Pt (Fm-3m) | DFT-PBEsol | unit cell volume (4 atoms) 60.08 Å³
cubic HOY (F-43m, #216) | MACE-MPA-0 (machine-learned potential) | unit cell volume 144.3 Å³ | number of atoms in the cell 12
Ba2HgPd2 (Immm, #71) | r2SCAN+rVV10 | unit cell volume 270.4 Å³ | number of atoms in the cell 10 | volume per atom 27.04 Å³
kesterite-type copper zinc germanium selenide | DFT (r2SCAN) | unit cell volume 348.2 Å³ | number of formula units Z 2
La2O5Ra2 (Cmce, #64) | hybrid DFT (HSE06) | unit cell volume (36 atoms) 650.5 Å³
GaNi6Ti (P4/mmm, #123) | DFT (r2SCAN) | unit cell volume (8 atoms) 89.59 Å³
Br6Na2SnSr (R3, #146) | DFT (r2SCAN) | unit cell volume (hexagonal axes, 30 atoms) 997.1 Å³
Mg3Pt3Sn2 (Pmm2, #25) | DFT-PBE | unit cell volume 145.5 Å³ | number of atoms in the cell 8 | volume per atom 18.19 Å³
manganese antimonate (P-31m, #162) | N12 | unit cell volume (9 atoms) 106.7 Å³
Mo4Na3O12 (Im-3, #204) | DFT (r2SCAN) | unit cell volume (38 atoms) 446.5 Å³ | volume per atom 11.75 Å³
MgCo2B2 (Fddd) | DFT (r2SCAN) | unit cell volume (40 atoms) 431.2 Å³
CoNbP (P-62m, #189) | DFT (r2SCAN) | unit cell volume 114.4 Å³ | number of formula units Z 3
La2MnN3 (P1, #1) | DFT (r2SCAN) | unit cell volume 367.0 Å³ | number of formula units Z 4
Hg7Se5Te2 (R3m, #160) | DFT-PBEsol | unit cell volume (hexagonal axes) 1285 Å³ | number of atoms in the cell 42
AlHfIrOs (F-43m, #216) | DFT-PBEsol | unit cell volume 244.1 Å³ | number of atoms in the cell 16
CIn2S (I-42d, #122) | DFT (r2SCAN) | unit cell volume 332.2 Å³ | number of formula units Z 4
AgLiSe (F-43m, #216) | revTPSS | unit cell volume (Z = 4) 235.7 Å³
In3PSb2 (Imm2, #44) | revPBE+D3 | unit cell volume 388.6 Å³ | number of formula units Z 2
B4Ba3O17Si4 (P1, #1) | DFT (r2SCAN) | unit cell volume (Z = 1) 341.6 Å³ | volume per atom 12.20 Å³
BeGa2GeN4 (I-42m) | DFT (r2SCAN) | unit cell volume (Z = 2) 164.6 Å³ | volume per atom 10.29 Å³
Mo4Nb3W2 (P-3m1, #164) | r2SCAN-L | unit cell volume 148.6 Å³ | number of atoms in the cell 9
cubic perovskite lead metastannate | DFT-PBEsol | unit cell volume (5 atoms) 67.25 Å³ | volume per atom 13.45 Å³
CdI2-type VI2 (P-3m1) | r2SCAN+rVV10 | unit cell volume (Z = 1) 96.64 Å³
CsCl-type InLa (Pm-3m, #221) | DFT-PBEsol | unit cell volume 59.10 Å³ | number of formula units Z 1 | volume per atom 29.55 Å³